Calculated properties

Crystal & Symmetry & Functional & Result \\
\hline
ScTaSn & P4/nmm & DFT (r2SCAN) & cell volume (6 atoms) 129.1 Å³ \\
Cd2ZnS2Se & P3m1 & Stillinger-Weber (force field) & cell volume (6 atoms) 144.0 Å³ \\
V6FeNi & Pm-3 & DFT (r2SCAN) & cell volume (8 atoms) 99.60 Å³ \\
dizinc stannate (Zn2SnO4) & Imma & DFT (r2SCAN) & cell volume 652.8 Å³; number of formula units Z 8 \\